Computed values

At the r2SCAN with HSE06 band edges level, an oxygen monovacancy in monoclinic Lu2Ti4O11 [C2/c, no. 15] (Wyck. 8f, x/a = 0.13, y/b = 0.2, z/c = 0.95) (remark: further charges may be stable) shows a unpaired electrons (charge +2) of 0.00, a unpaired electrons (charge +1) of 1 and a unpaired electrons (charge 0) of 0.00.

According to DFT-r2SCAN, tetragonal SrMgAgSi2 [I-4m2, no. 119] has an elastic constant (C11) of 122 GPa, an elastic constant (C12) of 31.4 GPa, an elastic constant (C13) of 37.0 GPa, an elastic constant (C33) of 136 GPa, an elastic constant (C44) of 59.0 GPa and an elastic constant (C66) of 39.1 GPa.

According to DFT-r2SCAN, WZ aluminum arsenide has a calculated least direct gap of 2.29 eV. As measured, AlAs (zincblende, F-43m) has a smallest direct gap of 3.03 eV (300 K, excitonic gap, high impurity content, photoluminescence).

According to r2SCAN-L, orthorhombic PbSiGe6C2 [Imm2, no. 44] (1/1 superlattice) (remark: doubtful: it includes the strain energy of another functional's geometry) has a formation energy of 0.47 eV per atom.

At the DFT-r2SCAN level, rhombohedral MgHf3Ni8 [R3m, no. 160] shows a mean Bader charge (Mg) of 1.56 e, a mean Bader charge (Hf) of 1.46 e and a mean Bader charge (Ni) of -0.74 e.

At the DFT-r2SCAN level, orthorhombic HgZn2O3 [Fdd2, no. 43] shows a magnetic moment of 0.00 μB per atom.

According to DFT-r2SCAN, D019 MoCo3 [P63/mmc] has a percent change of axes for 1 percent of volume (a) of 0.33 and a percent change of axes for 1 percent of volume (c) of 0.34.

At the DFT-r2SCAN level, Sc2Si2O7 [P21/m] shows a bulk modulus of 127 GPa.